DFT results

crystal; space group; case; functional; remark; ΔHf (EF = E_VBM + Eg/2) [eV]
CdZn3Se4; P-4m2; Li on Zn's site, site 2f at 0.5 0.5 0.26, in the growth that favours it most; r2SCAN+rVV10 with HSE06 band edges; -; 0.05
Mo2YSbO9; C2/c; Cr atom occupying a Mo lattice site, at (0.25, 0.19, 0.7), Wyckoff 8f, defect E_form minimized over allowed chemical potentials; r2SCAN with HSE06 band edges; further charges may be stable; 1.89